Crystal  Space group  Functional  Wavelength of the reflectance dip [nm]  Reflectance at the dip [%]
ordered Ta0.8Nb0.2  I4/m  r²SCAN  560  38
Zr3Ir2Sn3  P-62m  r²SCAN  430  51
SrMg2Rh2B  P4/mmm  r²SCAN  580  37
YRu2As2  I4/mmm  r²SCAN  530  41
ScTi2Co2  P4/mbm  r²SCAN  650  52
BaAuSi  P-6m2  r²SCAN  400  15
MgNiSn3  Cmmm  r²SCAN  460  57
La2SiAs  Cmcm  r2SCAN+rVV10  490  36